Crystal	Space group	Method	Remark	Result
La3Cd2As6	C2/m, monoclinic	r2SCAN meta-GGA	-	11 component of the elastic stiffness tensor in Voigt notation 113 GPa; 12 component of the elastic stiffness tensor in Voigt notation 44.5 GPa; 13 component of the elastic stiffness tensor in Voigt notation 42.9 GPa; 22 component of the elastic stiffness tensor in Voigt notation 143 GPa; 23 component of the elastic stiffness tensor in Voigt notation 33.1 GPa; 33 component of the elastic stiffness tensor in Voigt notation 138 GPa
NiRhTe4	C2/m, monoclinic	r2SCAN+rVV10	-	44 component of the elastic stiffness tensor in Voigt notation 24.9 GPa; 55 component of the elastic stiffness tensor in Voigt notation 25.9 GPa; 66 component of the elastic stiffness tensor in Voigt notation 32.6 GPa; 15 component of the elastic stiffness tensor in Voigt notation -8.5 GPa; 25 component of the elastic stiffness tensor in Voigt notation -15.0 GPa; 35 component of the elastic stiffness tensor in Voigt notation -22.1 GPa
Na2ZnSiO4	Pna21, orthorhombic	r2SCAN meta-GGA	-	44 component of the elastic stiffness tensor in Voigt notation 54.2 GPa; 55 component of the elastic stiffness tensor in Voigt notation 51.2 GPa; 66 component of the elastic stiffness tensor in Voigt notation 20.7 GPa
La6Ge2TeSe3	C2/m, monoclinic	r2SCAN+rVV10	-	44 component of the elastic stiffness tensor in Voigt notation 66.8 GPa; 55 component of the elastic stiffness tensor in Voigt notation 29.9 GPa; 66 component of the elastic stiffness tensor in Voigt notation 26.9 GPa; 15 component of the elastic stiffness tensor in Voigt notation 19.1 GPa; 25 component of the elastic stiffness tensor in Voigt notation -9.3 GPa; 35 component of the elastic stiffness tensor in Voigt notation -6.6 GPa
Sc6CrS8	I4/mmm, tetragonal	r2SCAN meta-GGA	-	11 component of the elastic stiffness tensor in Voigt notation 175 GPa; 12 component of the elastic stiffness tensor in Voigt notation 82.8 GPa; 13 component of the elastic stiffness tensor in Voigt notation 31.7 GPa; 33 component of the elastic stiffness tensor in Voigt notation 203 GPa; 44 component of the elastic stiffness tensor in Voigt notation 44.0 GPa; 66 component of the elastic stiffness tensor in Voigt notation 92.2 GPa
Y3MgIn	Cmcm	r2SCAN meta-GGA	-	11 component of the elastic stiffness tensor in Voigt notation 102 GPa; 12 component of the elastic stiffness tensor in Voigt notation 44.3 GPa; 13 component of the elastic stiffness tensor in Voigt notation 9.2 GPa; 22 component of the elastic stiffness tensor in Voigt notation 62.7 GPa; 23 component of the elastic stiffness tensor in Voigt notation 44.0 GPa; 33 component of the elastic stiffness tensor in Voigt notation 103 GPa
Sc2PdSi	P21/m	r2SCAN meta-GGA	-	44 component of the elastic stiffness tensor in Voigt notation 69.9 GPa; 55 component of the elastic stiffness tensor in Voigt notation 40.8 GPa; 66 component of the elastic stiffness tensor in Voigt notation 78.0 GPa; 15 component of the elastic stiffness tensor in Voigt notation 13.5 GPa; 25 component of the elastic stiffness tensor in Voigt notation 1.8 GPa; 35 component of the elastic stiffness tensor in Voigt notation -2.7 GPa
Ti2MoAu2	Cmmm	r2SCAN meta-GGA	elastically unstable	11 component of the elastic stiffness tensor in Voigt notation 224 GPa; 12 component of the elastic stiffness tensor in Voigt notation 131 GPa; 13 component of the elastic stiffness tensor in Voigt notation 112 GPa; 22 component of the elastic stiffness tensor in Voigt notation 241 GPa; 23 component of the elastic stiffness tensor in Voigt notation 93.3 GPa; 33 component of the elastic stiffness tensor in Voigt notation 221 GPa